Calculations on SnGeSb₄Te₈ (#12) with PBE yield a unit cell volume of 870.7 Å³ and a number of formula units Z of 2.
With LDA, we obtain for Heusler ScPd₂Sn a unit cell volume of 267.1 Å³ and a number of atoms in the cell of 16.
With r2SCAN, we obtain for the thallium palladium sulfide TlPd₂S₃ (#164) a unit cell volume of 260.3 Å³ and a number of atoms in the cell of 12.
Calculations on BeCd₃TeS₃ (#160) with GAM yield a unit cell volume (hexagonal axes, Z = 3) of 621.8 Å³.